With PBEsol, on the structure from r2SCAN+D4, we obtain for ScOI in Pmmn an ε∞ (PBEsol) of 4.92.